formula  symmetry  theory  result
CuMnSb2Se5  Cmc21  r2SCAN+rVV10  ħω_p 1.32 eV; r.m.s. Fermi speed 2.13 ×10⁵ m/s; ρλ 69.3 ×10⁻¹⁶ Ω m²; minimum plasma energy ħω_p 0.65 eV; ħω_p (max) 1.66 eV; ρλ along the most favorable axis 44.4 ×10⁻¹⁶ Ω m²
Zr₄NiPd  Cmmm, no. 65  r2SCAN  ħω_p 4.35 eV; r.m.s. Fermi speed 4.53 ×10⁵ m/s; ρλ 12.7 ×10⁻¹⁶ Ω m²; minimum plasma energy ħω_p 4.24 eV; ħω_p (max) 4.49 eV; ρλ along the most favorable axis 12.0 ×10⁻¹⁶ Ω m²
Mo₃N₂  R-3c, no. 167  r2SCAN  ħω_p 4.17 eV; r.m.s. Fermi speed 3.47 ×10⁵ m/s; ρλ 10.6 ×10⁻¹⁶ Ω m²; minimum plasma energy ħω_p 3.69 eV; ħω_p (max) 4.39 eV; ρλ along the most favorable axis 10.1 ×10⁻¹⁶ Ω m²
YCu₅In₇  Imm2, no. 44  r2SCAN  ħω_p 4.80 eV; r.m.s. Fermi speed 8.01 ×10⁵ m/s; ρλ 18.2 ×10⁻¹⁶ Ω m²; minimum plasma energy ħω_p 4.59 eV; ħω_p (max) 5.05 eV; ρλ along the most favorable axis 16.4 ×10⁻¹⁶ Ω m²
PdZr3S6  R-3  r2SCAN  ħω_p 0.97 eV; r.m.s. Fermi speed 2.60 ×10⁵ m/s; ρλ 145 ×10⁻¹⁶ Ω m²; minimum plasma energy ħω_p 0.85 eV; ħω_p (max) 1.17 eV; ρλ along the most favorable axis 103 ×10⁻¹⁶ Ω m²
Pd₅GeSb  P4/mmm, no. 123  r2SCAN  ħω_p 4.25 eV; r.m.s. Fermi speed 5.41 ×10⁵ m/s; ρλ 15.6 ×10⁻¹⁶ Ω m²; minimum plasma energy ħω_p 4.11 eV; ħω_p (max) 4.32 eV; ρλ along the most favorable axis 14.9 ×10⁻¹⁶ Ω m²
Ba₁₂Ir₂Au₅  C2/m, no. 12  r2SCAN  ħω_p 1.51 eV; r.m.s. Fermi speed 2.51 ×10⁵ m/s; minimum plasma energy ħω_p 1.47 eV; ħω_p (max) 1.60 eV
Sr2EuPtO6  P21/c  r2SCAN  ħω_p 0.80 eV; r.m.s. Fermi speed 0.84 ×10⁵ m/s; ρλ 68.7 ×10⁻¹⁶ Ω m²; minimum plasma energy ħω_p 0.64 eV; ħω_p (max) 0.94 eV; ρλ along the most favorable axis 50.7 ×10⁻¹⁶ Ω m²
CaPd₂Si₂  P4/nmm, no. 129  r2SCAN  ħω_p 5.42 eV; r.m.s. Fermi speed 7.01 ×10⁵ m/s; ρλ 12.0 ×10⁻¹⁶ Ω m²; minimum plasma energy ħω_p 3.93 eV; ħω_p (max) 6.03 eV; ρλ along the most favorable axis 9.34 ×10⁻¹⁶ Ω m²
LaCo2As2  I4/mmm  r2SCAN  ħω_p 3.99 eV; r.m.s. Fermi speed 4.60 ×10⁵ m/s; ρλ 15.0 ×10⁻¹⁶ Ω m²; minimum plasma energy ħω_p 3.70 eV; ħω_p (max) 4.52 eV; ρλ along the most favorable axis 11.7 ×10⁻¹⁶ Ω m²
Cr₂MnB₂  P4/mbm, no. 127  r2SCAN  ħω_p 1.62 eV; r.m.s. Fermi speed 1.81 ×10⁵ m/s; ρλ 37.0 ×10⁻¹⁶ Ω m²; minimum plasma energy ħω_p 1.49 eV; ħω_p (max) 1.85 eV; ρλ along the most favorable axis 30.8 ×10⁻¹⁶ Ω m²
HfCoZn3  P21/m  r2SCAN  ħω_p 3.40 eV; r.m.s. Fermi speed 4.29 ×10⁵ m/s; ρλ 20.1 ×10⁻¹⁶ Ω m²; minimum plasma energy ħω_p 2.94 eV; ħω_p (max) 3.69 eV; ρλ along the most favorable axis 16.7 ×10⁻¹⁶ Ω m²